Calculated properties

V-Co-Cu compound VCo5Cu2 (I4/mmm) by WC (remark: doubtful) => density of states N(E) averaged over approximately EF ± 0.2 eV 1.295 states/eV per atom, degree of spin polarisation around EF -53.21 %, maximum local spin moment 1.140 μ_B
Li3LaSb2 (lithium lanthanum antimonide) (P-3m1) by r²SCAN => Vzz at the La nucleus -1.42 ×10²¹ V/m², La quadrupolar asymmetry parameter ηQ 0.00, abs(CQ) for La 7.09 MHz, highest La NQR frequency 1.52 MHz, Vzz at the Sb nucleus 1.30 ×10²¹ V/m², Sb quadrupolar asymmetry parameter ηQ 0.00
CoFeRhSe4 (P4122) by r²SCAN => TN 189 K, mean-field ordering temperature 250 K, Curie-Weiss temperature θCW -232 K, magnon band width 37 meV, highest magnon speed 19 km s⁻¹, minimum magnon velocity v_min 15 km s⁻¹
Ca-Ag-Zn compound CaAg2Zn10 (Fmmm) by r²SCAN => unscreened Drude plasma energy 6.14 eV, smallest eigenvalue of the unscreened plasma frequency tensor 5.67 eV, ħω of the lowest plasmon 10.24 eV, plasmonic figure of merit −ε′/ε″ at 633 nm 1.2, solar absorptance αs (opaque) 21 %, T_vis of a 10 nm film 23 %
Gd2Pd2O7 (Imma) by r²SCAN => maximum local moment m_max 6.87 μ_B, μ0M 0.00 T, energetic preference for ferromagnetism over the lowest-lying alternative ordering -3 meV per magnetic atom
C-B-Si glass (28 at.% B and 19 at.% Si, balance C, 2.455 g/cc) by r²SCAN (remark: a learned potential made the glass) => static relative permittivity 12.225
ordered Sr0.2Ca0.8Se(31-2) slab (C2/m), SrCa4Se5 termination above SrCa4Se5, from the bulk band edges by HSE06 => surface EA 2.2 eV
BaZnGa2Al (I-4m2), -2% uniaxial strain along [001] by HSE06 => calculated band gap 0.0 eV